First-principles data

Zr6ON in No. 155, neutral zirconium vacancy (VZr), site 9d at 0.34 0 0, Zr-rich
functional: r2SCAN meta-GGA
formation energy without structural relaxation: 3.23 eV
total magnetic moment change ΔM: 0.0 μB

CsPt(HF2)F4 in No. 5
functional: r2SCAN meta-GGA
energy above the convex hull: 32 meV/atom
E_coh: 3.52 eV/atom
mass per unit volume: 4.94 g cm⁻³
SOC-corrected formation energy: -1.979 eV/atom